| Formula | Space group | Functional | Average Bader volume per Y atom [Å^3] | Average Bader volume per Au atom [Å^3] | Average Bader volume per Zn atom [Å^3] |
|---|---|---|---|---|---|
| Au4Y2Zn3 | Cmce | r²SCAN | 15.5 | 24.8 | 13.7 |